## LiErO2 (space group P21/c), at 300 K
r2SCAN meta-GGA results
3rd-order/2nd-order force ratio in percent for thermal displacements with classical statistics: 17
percent of heat-carrying phonon scattering due to four-phonon processes: 5
percentage of lattice thermal conductivity from wave-like tunnelling: 8

## CaH2P2O7 (space group C2/c), at 600 K
r2SCAN meta-GGA results
3rd-order/2nd-order force ratio in percent for thermal displacements with classical statistics: 19

## Al4NiZnO8 (space group No. 160), at 300 K
r²SCAN+U results
3rd-order/2nd-order force ratio in percent for thermal displacements with classical statistics: 14
percent of heat-carrying phonon scattering due to four-phonon processes: 5
percentage of lattice thermal conductivity from wave-like tunnelling: 14

## TcRb2F6 (space group No. 164), at 300 K
r2SCAN meta-GGA results
3rd-order/2nd-order force ratio in percent for thermal displacements with classical statistics: 21
percent of heat-carrying phonon scattering due to four-phonon processes: 33
percentage of lattice thermal conductivity from wave-like tunnelling: 16

## Nb3YS6 (space group No. 193), at 300 K
r2SCAN meta-GGA results
3rd-order/2nd-order force ratio in percent for thermal displacements with classical statistics: 14
percent of heat-carrying phonon scattering due to four-phonon processes: 3
percentage of lattice thermal conductivity from wave-like tunnelling: 1

## Pt2ZrMgSb2 (space group No. 122), at 600 K
r2SCAN meta-GGA results
3rd-order/2nd-order force ratio in percent for thermal displacements with classical statistics: 21
percent of heat-carrying phonon scattering due to four-phonon processes: 7
percentage of lattice thermal conductivity from wave-like tunnelling: 5

## ZnCdSi2As4 (space group No. 82), at 300 K
r2SCAN meta-GGA results
3rd-order/2nd-order force ratio in percent for thermal displacements with classical statistics: 17
percent of heat-carrying phonon scattering due to four-phonon processes: 11
percentage of lattice thermal conductivity from wave-like tunnelling: 1

## Au2MgF8 (space group No. 14), at 300 K
r2SCAN meta-GGA results
3rd-order/2nd-order force ratio in percent for thermal displacements with classical statistics: 18
percent of heat-carrying phonon scattering due to four-phonon processes: 16
percentage of lattice thermal conductivity from wave-like tunnelling: 17

## BaGa12O19 (space group P63mc), at 600 K
r2SCAN meta-GGA results
3rd-order/2nd-order force ratio in percent for thermal displacements with classical statistics: 21
percent of heat-carrying phonon scattering due to four-phonon processes: 15
percentage of lattice thermal conductivity from wave-like tunnelling: 42

## BiCaLi (space group No. 62), at 300 K
r²SCAN+rVV10 results
3rd-order/2nd-order force ratio in percent for thermal displacements with classical statistics: 20
percent of heat-carrying phonon scattering due to four-phonon processes: 10
percentage of lattice thermal conductivity from wave-like tunnelling: 2

## La2OS2 (space group P21/c), at 300 K
r2SCAN meta-GGA results
3rd-order/2nd-order force ratio in percent for thermal displacements with classical statistics: 15
percent of heat-carrying phonon scattering due to four-phonon processes: 3
percentage of lattice thermal conductivity from wave-like tunnelling: 7

## ScGd3O6 (space group No. 36), at 600 K
r2SCAN meta-GGA results
3rd-order/2nd-order force ratio in percent for thermal displacements with classical statistics: 21
percent of heat-carrying phonon scattering due to four-phonon processes: 13
percentage of lattice thermal conductivity from wave-like tunnelling: 27

## EuCuTeO6 (space group P-31c), at 600 K
r2SCAN meta-GGA results
3rd-order/2nd-order force ratio in percent for thermal displacements with classical statistics: 22
percent of heat-carrying phonon scattering due to four-phonon processes: 6
percentage of lattice thermal conductivity from wave-like tunnelling: 8

## Ta2Ba2TeO10 (space group No. 61), at 600 K
r2SCAN meta-GGA results
3rd-order/2nd-order force ratio in percent for thermal displacements with classical statistics: 19
percent of heat-carrying phonon scattering due to four-phonon processes: 10
percentage of lattice thermal conductivity from wave-like tunnelling: 33

## brownmillerite FeMnCa2O5, at 300 K
r²SCAN+U results
3rd-order/2nd-order force ratio in percent for thermal displacements with classical statistics: 17
percent of heat-carrying phonon scattering due to four-phonon processes: 6
percentage of lattice thermal conductivity from wave-like tunnelling: 17

## RuFeSrO6 (space group No. 149), at 600 K
r²SCAN+U results
3rd-order/2nd-order force ratio in percent for thermal displacements with classical statistics: 23
percent of heat-carrying phonon scattering due to four-phonon processes: 12
percentage of lattice thermal conductivity from wave-like tunnelling: 10

## Y2MnO8As (space group No. 119), at 300 K
r²SCAN+U results
3rd-order/2nd-order force ratio in percent for thermal displacements with classical statistics: 16
percent of heat-carrying phonon scattering due to four-phonon processes: 6
percentage of lattice thermal conductivity from wave-like tunnelling: 4

## Mn2CaAs2 (space group No. 164), at 300 K
r2SCAN meta-GGA results
3rd-order/2nd-order force ratio in percent for thermal displacements with classical statistics: 20
percent of heat-carrying phonon scattering due to four-phonon processes: 7
percentage of lattice thermal conductivity from wave-like tunnelling: 1

## Al4SbAs3 (space group No. 215), at 600 K
r²SCAN+rVV10 results
3rd-order/2nd-order force ratio in percent for thermal displacements with classical statistics: 24
percent of heat-carrying phonon scattering due to four-phonon processes: 27
percentage of lattice thermal conductivity from wave-like tunnelling: 1

## Ba6PdSe5 (space group C2/m), at 300 K
r²SCAN+rVV10 results
3rd-order/2nd-order force ratio in percent for thermal displacements with classical statistics: 21
percent of heat-carrying phonon scattering due to four-phonon processes: 12

## CdCl2-type NiI2 (space group R-3m), at 600 K
r²SCAN+U+rVV10 results
3rd-order/2nd-order force ratio in percent for thermal displacements with classical statistics: 29
percent of heat-carrying phonon scattering due to four-phonon processes: 20
percentage of lattice thermal conductivity from wave-like tunnelling: 3

## Ni2WC8N8 (space group No. 140), at 300 K
r2SCAN meta-GGA results
3rd-order/2nd-order force ratio in percent for thermal displacements with classical statistics: 13

## SnTiMg2O6 (space group No. 146), at 600 K
r2SCAN meta-GGA results
3rd-order/2nd-order force ratio in percent for thermal displacements with classical statistics: 20
percent of heat-carrying phonon scattering due to four-phonon processes: 6
percentage of lattice thermal conductivity from wave-like tunnelling: 15

## FeP4 (space group C2221), at 300 K
r2SCAN meta-GGA results
3rd-order/2nd-order force ratio in percent for thermal displacements with classical statistics: 12
percent of heat-carrying phonon scattering due to four-phonon processes: 4
percentage of lattice thermal conductivity from wave-like tunnelling: 0.00

## KAlP4O12 (space group C2/m), at 600 K
r2SCAN meta-GGA results
3rd-order/2nd-order force ratio in percent for thermal displacements with classical statistics: 17

## trigonal ZrLi2F6, at 300 K
r2SCAN meta-GGA results
3rd-order/2nd-order force ratio in percent for thermal displacements with classical statistics: 21
percent of heat-carrying phonon scattering due to four-phonon processes: 11
percentage of lattice thermal conductivity from wave-like tunnelling: 12

## PtP2O6F2 (space group P-3), at 600 K
r²SCAN+rVV10 results
3rd-order/2nd-order force ratio in percent for thermal displacements with classical statistics: 18
percent of heat-carrying phonon scattering due to four-phonon processes: 27
percentage of lattice thermal conductivity from wave-like tunnelling: 11

## berlinite-type GaPO4, at 600 K
r2SCAN meta-GGA results
3rd-order/2nd-order force ratio in percent for thermal displacements with classical statistics: 19

## BaZnO2 (space group Cmcm), at 300 K
r2SCAN meta-GGA results
3rd-order/2nd-order force ratio in percent for thermal displacements with classical statistics: 21
percent of heat-carrying phonon scattering due to four-phonon processes: 10
percentage of lattice thermal conductivity from wave-like tunnelling: 4

## Sn2Mg2AsP3 (space group No. 5), at 600 K
r²SCAN+rVV10 results
3rd-order/2nd-order force ratio in percent for thermal displacements with classical statistics: 26
percent of heat-carrying phonon scattering due to four-phonon processes: 15
percentage of lattice thermal conductivity from wave-like tunnelling: 2

## Ba2MgB2O6 (space group No. 166), at 300 K
r2SCAN meta-GGA results
3rd-order/2nd-order force ratio in percent for thermal displacements with classical statistics: 14
percent of heat-carrying phonon scattering due to four-phonon processes: 18
percentage of lattice thermal conductivity from wave-like tunnelling: 11

## PdNd2BaO5 (space group No. 127), at 300 K
r2SCAN meta-GGA results
3rd-order/2nd-order force ratio in percent for thermal displacements with classical statistics: 15
percent of heat-carrying phonon scattering due to four-phonon processes: 11
percentage of lattice thermal conductivity from wave-like tunnelling: 14